Fe-Co-Rh compound FeCo2Rh3 [Cmmm], double counting: fixed, bands: pbesol, kelvin: 600 | PBEsol+DMFT at 600 K with a fixed double counting, paramagnetic | calculated paramagnetic-phase band gap from dynamical mean-field theory 0.0 eV | DMFT long-time local moment along one axis in the paramagnetic state, maximum over sites 2.78 μB | maximum instantaneous local moment along a single axis (DMFT) 2.97 μB
Y-Nb-Ga compound YNb2Ga4 [I4/mmm] | r2SCAN meta-GGA | absorptive part ε2 of the interband dielectric function averaged from 800 to 2500 nm 29
CuAl [P213] | r2SCAN meta-GGA | optical reflectivity R at 450 nm 75 % | optical reflectivity R at 550 nm 77 % | optical reflectivity R at 633 nm 76 % | optical reflectivity R at 650 nm 75 %
monoclinic ZrO2, temperature: 600 K | r2SCAN meta-GGA | frequency at 50% cumulative lattice thermal conductivity 104 cm-1 | frequency at 90% cumulative lattice thermal conductivity 369 cm-1
CuC4N10H10Br2 [P-1] | r2SCAN+rVV10 shifted to the HSE06 gap | real part of the refractive index at 589 nm with the electric field 46° off the a axis 1.67 | index of refraction at 589 nm along a principal axis tilted 50° from b 1.85 | refractive index at 589 nm at 38° to the c axis 1.90
iron nickel germanide (FeNi9Ge2) [P4/mmm] | r2SCAN meta-GGA | ε2 at 0.5 eV excluding the intraband (Drude) term 53 | ε2 at 0.75 eV excluding the intraband (Drude) term 77 | ε2 at 1 eV excluding the intraband (Drude) term 77 | ε2 at 1.25 eV excluding the intraband (Drude) term 68 | ε2 at 1.5 eV excluding the intraband (Drude) term 47 | ε2 at 2 eV excluding the intraband (Drude) term 28
lanthanum nickel indium phosphide (La2Ni4InP3) [P-4m2] | r2SCAN meta-GGA | optical reflectivity R at 450 nm 43 % | optical reflectivity R at 550 nm 45 % | optical reflectivity R at 633 nm 44 % | optical reflectivity R at 650 nm 43 %
ordered Cs0.5Rb0.5BeAs [Cm] | HSE06 hybrid DFT | calculated electronic band gap 2.2 eV
Fe3(PO4)2·8H2O (20-1) [C2/m], 2 H termination above 2 O, 2 H, 2 O and P | r2SCAN+U+rVV10 | surface formation energy 0.5 J/m²
lithium neptunium plutonium sulfide (Li2NpPuS4) [P2/m] | r2SCAN meta-GGA | hole mass along the b-axis 0.33 m₀ | hole effective mass mh* at 2° from the (001) normal 3.3 m₀ | hole effective mass mh* at 2° from [100] 15 m₀
Ti3Ga contact on germanium (001) | r2SCAN meta-GGA | interface energy E_int 0.21 J/m²
iron molybdenum chloride (FeMoCl6) [P-31c] | HSE06 hybrid DFT | calculated electronic band gap 1.8 eV
potassium copper magnesium selenide (KCuMgSe2) [P2/c] | r2SCAN+rVV10 | electric field gradient (EFG) Vzz at potassium nuclei 0.88 ×10²¹ V/m² | electric field gradient asymmetry η at the potassium nucleus 0.29 | magnitude of CQ(K) 1.29 MHz | highest K NQR frequency 0.652 MHz | electric field gradient (EFG) Vzz at copper nuclei -9.90 ×10²¹ V/m² | electric field gradient asymmetry η at the copper nucleus 0.39
potassium scandium indium oxide (K2ScInO4) [P2/m], constrained to the K2TlInO4 lattice | DD-RSH-CAM+SOC | calculated min. direct gap 5.710 eV
YScW2N6 [C2/c] | r2SCAN+SOC | energy separation of the spin-split valence bands 0.00 meV | valence-band spin-splitting strength αv 0.00 eV Å | conduction band spin-splitting energy 0.00 meV | spin-splitting parameter α of the conduction band 0.00 eV Å
SbI2Br3Cl6 [C2/m], antimony-121 Mössbauer spectra | r2SCAN+rVV10 | δIS (Sb, rel. to InSb) 4.72 mm/s | electric quadrupole interaction parameter eQV_zz for antimony 1.64 mm/s | electric field gradient (EFG) Vzz at antimony nuclei -3.74 ×10²¹ V/m² | electric field gradient asymmetry η at the antimony nucleus 0.08